DFT results

Task: estimate the r²SCAN result for AlAu6Ge2 [C2/m, No. 12].
Answer: elastic tensor component C46 -6.6 GPa